DFT results

| Crystal | Space group | System | Method | Remark | Result |
|---|---|---|---|---|---|
| alpha-Si3N4 | P31c | Y on Si's site, site 6c at 0.08 0.51 0, in the growth that favours it most | r²SCAN with HSE06 band edges | - | ΔE$_f$(q = +3) with the Fermi energy at the VBM 3.77 eV; ΔE$_f$(q = +2) with the Fermi energy at the VBM 3.78 eV; ΔE$_f$(q = 0) with the Fermi energy at the VBM 4.36 eV; ΔE$_f$(q = -1) with the Fermi energy at the VBM 6.14 eV |
| Sr6Y2Ga4O15 | C2 | Ga on Y's site, in the growth that favours it most | r²SCAN with HSE06 band edges | further charges may be stable | ΔE$_f$(q = 0) with the Fermi energy at the VBM 1.06 eV |
| rhombohedral perovskite LaGaO$_3$ | - | O self-interstitial, defect formation energy minimized over growth conditions | r²SCAN with HSE06 band edges | further charges may be stable | ΔE$_f$(q = 0) with the Fermi energy at the VBM 3.03 eV; ΔE$_f$(q = -1) with the Fermi energy at the VBM 6.15 eV; ΔE$_f$(q = -2) with the Fermi energy at the VBM 8.91 eV |
| Sr5Ge2N6 | C2/c | Ge on N's site, site 8f at 0.22 0.07 0.44, in equilibrium with the phases into which the crystal would decompose | r²SCAN with HSE06 band edges | further charges may be stable | ΔE$_f$(q = 0) with the Fermi energy at the VBM 2.55 eV; ΔE$_f$(q = -1) with the Fermi energy at the VBM 4.20 eV |
| InSiO3 | P-31m | C on O's site, in the growth that favours it most | r²SCAN with HSE06 band edges | - | ΔE$_f$(q = -2) with the Fermi energy at the VBM 11.03 eV |
| Dy$_2$ZnS$_4$ | Pnma, No. 62 | antisite Zn on the S sublattice, 8d site (0.17, 0.52, 0.25), growth conditions most favorable to the defect | r²SCAN with HSE06 band edges | further charges may be stable | ΔE$_f$(q = +4) with the Fermi energy at the VBM -4.03 eV; ΔE$_f$(q = +3) with the Fermi energy at the VBM -2.23 eV; ΔE$_f$(q = +2) with the Fermi energy at the VBM -1.55 eV; ΔE$_f$(q = +1) with the Fermi energy at the VBM 0.93 eV; ΔE$_f$(q = 0) with the Fermi energy at the VBM 3.31 eV; ΔE$_f$(q = -1) with the Fermi energy at the VBM 6.36 eV |
| K$_3$Na$_2$SnP$_3$ | Cmce, No. 64 | Tm-on-Na substitution, 8d site (0.24, 0, 0), growth conditions most favorable to the defect | r²SCAN+rVV10 with HSE06 band edges | - | ΔE$_f$(q = +2) with the Fermi energy at the VBM -0.71 eV; ΔE$_f$(q = 0) with the Fermi energy at the VBM 1.91 eV; ΔE$_f$(q = -2) with the Fermi energy at the VBM 5.93 eV |
| α-V$_2$O$_5$ | - | O-site vacancy, Wyckoff position 4e (0.25, 0.1, 0.49), at the chemical potential limit most favorable to the defect | r²SCAN+rVV10 with HSE06 band edges | further charges may be stable | ΔE$_f$(q = +2) with the Fermi energy at the VBM -3.96 eV; ΔE$_f$(q = +1) with the Fermi energy at the VBM -1.49 eV |
| chalcopyrite CuInS$_2$ | - | antisite S on the In sublattice, defect formation energy minimized over growth conditions | r²SCAN with HSE06 band edges | - | ΔE$_f$(q = +1) with the Fermi energy at the VBM 1.65 eV; ΔE$_f$(q = 0) with the Fermi energy at the VBM 2.08 eV; ΔE$_f$(q = -1) with the Fermi energy at the VBM 2.91 eV; ΔE$_f$(q = -2) with the Fermi energy at the VBM 4.15 eV; ΔE$_f$(q = -3) with the Fermi energy at the VBM 5.83 eV |
| BaAg$_2$PdF$_6$ | C2/m, No. 12 | Ba-site vacancy, defect formation energy minimized over growth conditions | r²SCAN with HSE06 band edges | - | ΔE$_f$(q = +2) with the Fermi energy at the VBM 1.30 eV; ΔE$_f$(q = 0) with the Fermi energy at the VBM 0.49 eV; ΔE$_f$(q = -1) with the Fermi energy at the VBM 1.76 eV; ΔE$_f$(q = -2) with the Fermi energy at the VBM 3.58 eV |
| SrY$_2$S$_4$ | Pnma, No. 62 | La-on-Sr substitution, defect formation energy minimized over growth conditions | r²SCAN with HSE06 band edges | - | ΔE$_f$(q = +1) with the Fermi energy at the VBM -2.40 eV; ΔE$_f$(q = 0) with the Fermi energy at the VBM 0.33 eV |
| Ca$_2$Ge | Pnma, No. 62 | vanadium-on-Ca substitution, Wyckoff 4c, x = 0.15, y = 0.25, z = 0.58, in the chemical potential limit that most favors the defect | r²SCAN with HSE06 band edges | - | ΔE$_f$(q = +3) with the Fermi energy at the VBM 1.55 eV; ΔE$_f$(q = +2) with the Fermi energy at the VBM 1.28 eV; ΔE$_f$(q = +1) with the Fermi energy at the VBM 1.11 eV; ΔE$_f$(q = 0) with the Fermi energy at the VBM 1.27 eV; ΔE$_f$(q = -1) with the Fermi energy at the VBM 1.86 eV; ΔE$_f$(q = -2) with the Fermi energy at the VBM 2.73 eV |
| Ba$_2$LaBiO$_6$ | C2/m, No. 12 | N-on-O substitution, Wyckoff position 8j (0.04, 0.26, 0.31), chemical potential limit giving the lowest defect formation energy | r²SCAN with HSE06 band edges | - | ΔE$_f$(q = +1) with the Fermi energy at the VBM 2.67 eV; ΔE$_f$(q = 0) with the Fermi energy at the VBM 4.32 eV; ΔE$_f$(q = -1) with the Fermi energy at the VBM 6.37 eV |
| Rb$_3$PdH$_5$ | P4/mbm, No. 127 | Rb self-interstitial, in equilibrium with the competing phases the host would decompose into | r²SCAN with HSE06 band edges | further charges may be stable | ΔE$_f$(q = +1) with the Fermi energy at the VBM -1.42 eV |
| CsErZnSe$_3$ | Cmcm, No. 63 | F-on-Se substitution, Wyckoff site 8f, x = 0, y = 0.38, z = 0.56, optimal growth conditions for forming this defect | r²SCAN+rVV10 with HSE06 band edges | - | ΔE$_f$(q = +1) with the Fermi energy at the VBM -0.25 eV; ΔE$_f$(q = 0) with the Fermi energy at the VBM 1.96 eV; ΔE$_f$(q = -1) with the Fermi energy at the VBM 3.92 eV |
| Ba$_3$In$_2$O$_6$ | I4/mmm, No. 139 | antisite In on the Ba sublattice, 2a site (0, 0, 0), most favorable growth conditions for the defect | r²SCAN with HSE06 band edges | - | ΔE$_f$(q = +1) with the Fermi energy at the VBM -0.74 eV; ΔE$_f$(q = 0) with the Fermi energy at the VBM 1.34 eV |
| Cd4Se3S | Pmn21 | Se vacancy, site 2a at 0 0.16 0.62, in the growth that favours it most | r²SCAN+rVV10 with HSE06 band edges | further charges may be stable | ΔE$_f$(q = +2) with the Fermi energy at the VBM -0.51 eV; ΔE$_f$(q = +1) with the Fermi energy at the VBM 0.92 eV; ΔE$_f$(q = 0) with the Fermi energy at the VBM 1.39 eV |
| BaTaF7 | Pa-3 | interstitial H, in the growth that favours it most | r²SCAN with HSE06 band edges | - | ΔE$_f$(q = +1) with the Fermi energy at the VBM -3.75 eV; ΔE$_f$(q = 0) with the Fermi energy at the VBM 3.13 eV; ΔE$_f$(q = -1) with the Fermi energy at the VBM 8.52 eV |
| Y4Ga2O9 | P21/c | Y on Ga's site, site 4e at 0.09 0.67 0.39, in the growth that favours it most | r²SCAN with HSE06 band edges | - | ΔE$_f$(q = +3) with the Fermi energy at the VBM -1.70 eV; ΔE$_f$(q = +1) with the Fermi energy at the VBM -0.29 eV; ΔE$_f$(q = 0) with the Fermi energy at the VBM 0.93 eV; ΔE$_f$(q = -1) with the Fermi energy at the VBM 5.83 eV; ΔE$_f$(q = -2) with the Fermi energy at the VBM 9.80 eV |
| CdTe | - | Te self-interstitial, defect formation energy minimized over growth conditions | r²SCAN+rVV10 with HSE06 band edges | - | ΔE$_f$(q = +2) with the Fermi energy at the VBM 1.43 eV; ΔE$_f$(q = +1) with the Fermi energy at the VBM 1.42 eV; ΔE$_f$(q = 0) with the Fermi energy at the VBM 1.78 eV |
| cubic Ag$_2$O | - | Eu-on-Ag substitution, in equilibrium with the competing phases the host would decompose into | r²SCAN with HSE06 band edges | further charges may be stable | ΔE$_f$(q = +2) with the Fermi energy at the VBM 1.10 eV; ΔE$_f$(q = +1) with the Fermi energy at the VBM 1.28 eV; ΔE$_f$(q = 0) with the Fermi energy at the VBM 2.40 eV |
| monoclinic InNbO$_4$ | - | O-site vacancy, at (0.24, 0.12, 0.6), Wyckoff 4g, synthesis conditions most conducive to this defect | r²SCAN with HSE06 band edges | further charges may be stable | ΔE$_f$(q = +2) with the Fermi energy at the VBM -4.54 eV; ΔE$_f$(q = +1) with the Fermi energy at the VBM -1.17 eV; ΔE$_f$(q = 0) with the Fermi energy at the VBM 2.00 eV; ΔE$_f$(q = -1) with the Fermi energy at the VBM 6.09 eV; ΔE$_f$(q = -2) with the Fermi energy at the VBM 10.76 eV |
| MgGa2SiAs4 | I-42m | P on Si's site, in the growth that favours it most | r²SCAN with HSE06 band edges | - | ΔE$_f$(q = +1) with the Fermi energy at the VBM 0.33 eV; ΔE$_f$(q = 0) with the Fermi energy at the VBM 1.76 eV; ΔE$_f$(q = -1) with the Fermi energy at the VBM 3.21 eV; ΔE$_f$(q = -2) with the Fermi energy at the VBM 5.41 eV |
| BiCuPtS3 | P212121 | Pt on Cu's site, in the growth that favours it most | r²SCAN with HSE06 band edges | further charges may be stable | ΔE$_f$(q = -1) with the Fermi energy at the VBM 2.21 eV |